Computed values

formula & space group & method & remark & net magnetic moment μ [μB/atom] \\
\hline
KMoOCl4 & P21/c & r2SCAN+U+rVV10 & - & 0.00 \\
CaScAs & I4/mmm, No. 139 & r²SCAN & the magnetic order is undecided & 0.24 \\